First-principles data

| crystal | space group | method | formation energy [eV per atom] |
|---|---|---|---|
| RhAsTe | P213 | r2SCAN+rVV10 | -0.57 |
| NaBaFeCmO6 | F-43m | r2SCAN+U | -2.22 |